Simulation summary

Within r2SCAN + SOC, holes in CdSnSbP in I2₁2₁2₁, No. 24 (remark: The undoped crystal's own electrons and holes change the coefficient by 10 μV/K or more up to 10¹⁸ per cm³ at 300 K, up to 10¹⁹ at 600 K and up to 10²⁰ at 900 K, and the second set's often at heavier doping and lower temperature too. Those values, of which some even have their sign reversed, hang on the gap, and on giving electrons and holes the same relaxation time. r2SCAN usually makes a gap too narrow. HSE06 gives these bands a gap of 0.28 eV) is found to have a peak relaxation-time-normalized power factor at 300 K of 5.3 ×10¹⁰ W/(m K² s), a peak relaxation-time-normalized power factor at 600 K of 21 ×10¹⁰ W/(m K² s) and a peak relaxation-time-normalized power factor at 900 K of 42 ×10¹⁰ W/(m K² s).
Within HSE06 + SOC, holes in Ba₂Ag₂AsP in P-6m2, No. 187 is found to have a peak relaxation-time-normalized power factor at 300 K of 4.5 ×10¹⁰ W/(m K² s), a peak relaxation-time-normalized power factor at 600 K of 14 ×10¹⁰ W/(m K² s) and a peak relaxation-time-normalized power factor at 900 K of 24 ×10¹⁰ W/(m K² s).
Holes in potassium praseodymium palladium oxide KPrPdO₃ in C2/m, No. 12 was studied in HSE06, where its peak relaxation-time-normalized power factor at 300 K equals 24 ×10¹⁰ W/(m K² s), its peak relaxation-time-normalized power factor at 600 K equals 33 ×10¹⁰ W/(m K² s) and its peak relaxation-time-normalized power factor at 900 K equals 39 ×10¹⁰ W/(m K² s).
Within r2SCAN + SOC, holes in Ag2CdO4 in I41/amd (remark: The undoped crystal's own electrons and holes change the coefficient by 10 μV/K or more up to 10¹⁸ per cm³ at 600 K and up to 10²⁰ at 900 K, and the second set's often at heavier doping and lower temperature too. Those values, of which some even have their sign reversed, hang on the gap, and on giving electrons and holes the same relaxation time. r2SCAN usually makes a gap too narrow. HSE06 gives these bands a gap of 1.99 eV) is found to have a peak relaxation-time-normalized power factor at 300 K of 30 ×10¹⁰ W/(m K² s), a peak relaxation-time-normalized power factor at 600 K of 54 ×10¹⁰ W/(m K² s) and a peak relaxation-time-normalized power factor at 900 K of 63 ×10¹⁰ W/(m K² s).
Within HSE06 + SOC, holes in CuPt-ordered InAs₀.₅P₀.₅ is found to have a maximum S²σ/τ at 300 K for abs(S) ≥ 100 μV/K of 5.6 ×10¹⁰ W/(m K² s) and a maximum S²σ/τ at 600 K for abs(S) ≥ 100 μV/K of 26 ×10¹⁰ W/(m K² s).
Electrons in AgCuS in Cmcm was studied in r2SCAN + SOC (remark: The undoped crystal's own electrons and holes change the coefficient by 10 μV/K or more up to 10¹⁹ per cm³ at 600 K and up to 10¹⁹ at 900 K, and the second set's often at heavier doping and lower temperature too. Those values hang on the gap, and on giving electrons and holes the same relaxation time. r2SCAN usually makes a gap too narrow. HSE06 gives these bands a gap of 1.03 eV), where its peak relaxation-time-normalized power factor at 600 K equals 60 ×10¹⁰ W/(m K² s).
Within HSE06 + SOC, electron carriers in Sr₅Sb₃F in I4/mcm, No. 140 is found to have a peak relaxation-time-normalized power factor at 300 K of 11 ×10¹⁰ W/(m K² s), a peak relaxation-time-normalized power factor at 600 K of 29 ×10¹⁰ W/(m K² s) and a peak relaxation-time-normalized power factor at 900 K of 42 ×10¹⁰ W/(m K² s).
Electron carriers in CaBeB₂O₅ in P2₁/c, No. 14 was studied in r2SCAN + SOC, where its maximum S²σ/τ at 600 K for abs(S) ≥ 100 μV/K equals 11 ×10¹⁰ W/(m K² s).
Holes in BaIn(BF₄)F₂ in P1, No. 1 was studied in r2SCAN + SOC (remark: The holes are so heavy that they may hop rather than move in bands, which the calculation assumes), where its peak relaxation-time-normalized power factor at 300 K equals 9.8 ×10¹⁰ W/(m K² s), its peak relaxation-time-normalized power factor at 600 K equals 19 ×10¹⁰ W/(m K² s) and its peak relaxation-time-normalized power factor at 900 K equals 23 ×10¹⁰ W/(m K² s).
Holes in Ge₂Sb₂Te₅ in Cm, No. 8 was studied in HSE06 + SOC, where its peak relaxation-time-normalized power factor at 300 K equals 14 ×10¹⁰ W/(m K² s), its peak relaxation-time-normalized power factor at 600 K equals 39 ×10¹⁰ W/(m K² s) and its peak relaxation-time-normalized power factor at 900 K equals 55 ×10¹⁰ W/(m K² s).
Within HSE06 + SOC, electron carriers in strontium aluminum hydride SrAl₂H₂ in P-3m1, No. 164 is found to have a peak relaxation-time-normalized power factor at 300 K of 5.6 ×10¹⁰ W/(m K² s), a peak relaxation-time-normalized power factor at 600 K of 20 ×10¹⁰ W/(m K² s) and a peak relaxation-time-normalized power factor at 900 K of 39 ×10¹⁰ W/(m K² s).
Within r2SCAN + SOC, holes in Tl₃BSe₃ in P2₁/m, No. 11 (remark: The undoped crystal's own electrons and holes change the coefficient by 10 μV/K or more up to 10¹⁸ per cm³ at 900 K, and the second set's often at heavier doping and lower temperature too. Those values hang on the gap, and on giving electrons and holes the same relaxation time. r2SCAN usually makes a gap too narrow. HSE06 gives these bands a gap of 1.10 eV) is found to have a peak relaxation-time-normalized power factor at 300 K of 6.1 ×10¹⁰ W/(m K² s), a peak relaxation-time-normalized power factor at 600 K of 16 ×10¹⁰ W/(m K² s) and a peak relaxation-time-normalized power factor at 900 K of 27 ×10¹⁰ W/(m K² s).
Within HSE06 + SOC, holes in barium tin vanadium oxide BaSnV₂O₈ in C2/m, No. 12 is found to have a peak relaxation-time-normalized power factor at 300 K of 10 ×10¹⁰ W/(m K² s), a peak relaxation-time-normalized power factor at 600 K of 22 ×10¹⁰ W/(m K² s) and a peak relaxation-time-normalized power factor at 900 K of 28 ×10¹⁰ W/(m K² s).
Electron carriers in Ca₆Ge₂O in Fm-3m, No. 225 was studied in HSE06 + SOC, where its peak relaxation-time-normalized power factor at 300 K equals 5.3 ×10¹⁰ W/(m K² s), its peak relaxation-time-normalized power factor at 600 K equals 20 ×10¹⁰ W/(m K² s) and its peak relaxation-time-normalized power factor at 900 K equals 43 ×10¹⁰ W/(m K² s).
Electrons in Ba2CaSnSe4 in P2/m was studied in r2SCAN + SOC, where its peak relaxation-time-normalized power factor at 300 K equals 11 ×10¹⁰ W/(m K² s), its peak relaxation-time-normalized power factor at 600 K equals 33 ×10¹⁰ W/(m K² s) and its peak relaxation-time-normalized power factor at 900 K equals 60 ×10¹⁰ W/(m K² s).
Within r2SCAN + SOC, electron carriers in anorpiment (As₂S₃) in P-1, No. 2 is found to have a peak relaxation-time-normalized power factor at 300 K of 12 ×10¹⁰ W/(m K² s), a peak relaxation-time-normalized power factor at 600 K of 19 ×10¹⁰ W/(m K² s) and a peak relaxation-time-normalized power factor at 900 K of 22 ×10¹⁰ W/(m K² s).